Calculated properties

r2SCAN+rVV10 predicts that the (001) surface plane of RbGdTe4 in #125 (top layer a half layer of Rb, then 2 Te, from the bulk band edges) (remark: The ionisation energy lies outside the usual range, so it may be wrong) has a valence band maximum below the vacuum level of 1.5 eV.
r²SCAN gives the (011) surface plane of Gd5Y3O12 in #24 (top layer GdO2, then Y2O2, from the bulk band edges) a valence band maximum below the vacuum level of 5.0 eV.
HSE06 gives the (001) surface plane of BeAs2 in #15 (top layer BeAs, then 2 As, from the bulk band edges) a valence band maximum below the vacuum level of 4.9 eV.
HSE06 predicts that the (31-1) surface plane of ThTi2O6 in #15 (top layer 2 O, then O, from the bulk band edges) has a valence band maximum below the vacuum level of 7.8 eV.
r2SCAN+U gives the (110) surface plane of FeCrTeO6 in #102 a valence band maximum below the vacuum level of 7.1 eV.
HSE06 gives the (101) surface plane of Sr5Ga6O14 in #14 (top layer a half layer of O, then a half layer of O and O, from the bulk band edges) a valence band maximum below the vacuum level of 6.8 eV.
r2SCAN+rVV10 gives the (10-1) surface of YSc2In3Se6 in C2/m (ending in 2 Se over Se, from the bulk band edges) a valence band maximum below the vacuum level of 3.6 eV.
r²SCAN gives the (001) surface plane of scheelite-type NaReO4 (8.7 Å film) a valence band maximum below the vacuum level of 8.4 eV.
LDA predicts that a two-dimensional (2D) nanosheet of Pt3TeSe5 in #146 (2 layers) (remark: doubtful) has a valence band maximum below the vacuum level of 5.3 eV.
HISS+SOC gives the (100) surface of CsZnInP2 in C2/m (13.3 Å film) a valence band maximum below the vacuum level of 4.1 eV.
r2SCAN+U gives the (110) surface of Ba2FeGe2O7 in P-421m (ending in GeO over 2 O, from the bulk band edges) a valence band maximum below the vacuum level of 4.7 eV.
r2SCAN+rVV10 gives the (20-1) surface plane of Ba3Zn2As4 in #12 a valence band maximum below the vacuum level of 2.2 eV.
r²SCAN predicts that the (110) surface plane of andalusite (Al2SiO5) has a valence band maximum below the vacuum level of 7.8 eV.
HSE06 gives the (100) surface plane of perovskite CsCdF3 (top layer CdF2, then CsF, from the bulk band edges) a valence band maximum below the vacuum level of 8.0 eV.
HSE06 predicts that the (100) surface of Sr2CoNbO6 in Fm-3m (ending in CoNbO4 over Sr2O2, from the bulk band edges) has a valence band maximum below the vacuum level of 7.1 eV.
r²SCAN gives the (001) surface plane of Ac(CN2)Cl in #11 a valence band maximum below the vacuum level of 5.6 eV.
HSE06 gives the (110) surface of double perovskite Ba2MnMoO6 in Fm-3m (ending in 2 O over Ba2MnMoO2, from the bulk band edges) a valence band maximum below the vacuum level of 5.7 eV.
r2SCAN+rVV10 gives the (010) surface plane of C16H26Cu2N4O12 in #2 (top layer H (out of H2O), then a half layer of H, C, HO (out of H2O) and H, from the bulk band edges) a valence band maximum below the vacuum level of 4.8 eV.
HSE06 gives the (001) surface plane of C6H12N2O6P2Zn2 in #14 (top layer Zn, then O, from the bulk band edges) a valence band maximum below the vacuum level of 8.2 eV.
r²SCAN gives the (001) surface plane of NaNdO2 in #141 (top layer O, then NaNd, from the bulk band edges) (remark: 4f levels left out) a valence band maximum below the vacuum level of 4.3 eV.
r2SCAN+rVV10 gives the (105) surface plane of Ag3InAl2Se6 in #82 (top layer Ag, then AgSe, from the bulk band edges) a valence band maximum below the vacuum level of 5.8 eV.
r²SCAN predicts that the (111) surface plane of MgVO3 in #63 has a valence band maximum below the vacuum level of 4.5 eV.
HSE06 gives the (110) surface plane of InGa2N3 in #36 (top layer InGaN, then N, from the bulk band edges) a valence band maximum below the vacuum level of 6.0 eV.
HSE06 gives the (001) surface of Hg2Cd2ZnSe5 in I-4m2 (ending in half a plane of Hg over Se and Cd, from the bulk band edges) a valence band maximum below the vacuum level of 5.7 eV.